Simulation summary

NiIrSi in F-43m, cubic by r²SCAN with the coupling to phonons => r2SCAN Sommerfeld coefficient 3.21 mJ/(mol K²)